First-principles data

Q: What does r2SCAN give for Mn2CoSi in I4/mmm?
A: The reflectance (450 nm) is 48 %, the reflectance (550 nm) is 46 %, the reflectance (633 nm) is 50 % and the reflectance (650 nm) is 51 %.

Task: estimate the HSE06 result for MgPd2Zr in I-4m2 (remark: doubtful: it includes the strain energy of another functional's geometry).
Answer: formation energy -0.77 eV per atom

Task: estimate the r2SCAN + spin-orbit coupling result for C4H4N8O2 in P21/c.
Answer: valence spin splitting 0.00 meV, valence spin splitting coefficient α 0.00 eV Å, conduction spin splitting 0.00 meV and conduction spin splitting coefficient α 0.00 eV Å

Q: What does r2SCAN give for Ag6Ga8Zn in R-3?
A: The volume is 18.2 Å³ per atom.

Q: What does r2SCAN give for As2Cs3O6Sr in P-3m1?
A: The states at the Fermi level is 0.40 per eV per atom.

Task: estimate the r2SCAN result for AcO2SSc in P4mm.
Answer: electron effective mass 0.84 electron masses

Task: estimate the r2SCAN result for Au2SrZn4 in P42/mnm.
Answer: mean Bader basin volume (Sr) 18.0 Å³, mean Bader basin volume (Au) 26.0 Å³ and mean Bader basin volume (Zn) 15.2 Å³

Task: estimate the r2SCAN with HSE06 band edges result for the point defect Vac_Cu in Cu3OPSe3 in Cm (site 4b at 0.17 0.28 0.59, in the growth that favours it most).
Answer: formation energy with Fermi level at valence band top (charge 0) 0.03 eV and formation energy with Fermi level at valence band top (charge -1) 0.09 eV